We ran GGA-PBEsol on As1 Mo2 S2 in #11 and found that its volume of the unit cell is 165.7 Å³, its number of atoms in the cell is 10 and its volume per atom is 16.57 Å³.
When LaH2F in P6/mmm is calculated with r²SCAN, the unit-cell volume (Z = 1) is 70.43 Å³.
When B4 Cr1 Fe1 Nb4 in #83 is calculated with PET-OMat-S (machine-learned potential), the volume of the unit cell (Z = 1) is 114.9 Å³.
We ran rev-vdW-DF2 on β-GaS and found that its conventional cell volume (8 atoms) is 175.8 Å³.